DFT results

Crystal & Symmetry & Theory & Remark & Energy of mixing from Mo and Au in the Im-3m structure [meV/atom] \\
\hline
Au3Mo & Fm-3m, No. 225 & DFT (PBEsol) & not the ground state; doubtful: the cell and its end members may not have kept one structure & 341.9 \\